Simulation summary

According to vdW-DF3-opt1, HfTaAsP [P6_3mc, #186] (remark: doubtful: it includes the strain energy of another functional's geometry) has an E_f of -0.9 eV atom⁻¹. According to r²SCAN, Sc5In2Te2 (scandium indium telluride) [Cmce, #64] has a computed E_g (with SOC) of 0.00 eV.